Calculations on Al5Ga3N8 in C222 (+0.75% uniaxial strain along [100]) with mBJ yield an average electron effective mass of 0.37 m_e. With r²SCAN, we obtain for Sr3ZrF10 in Cmcm an average electron effective mass of 12.00 m_e.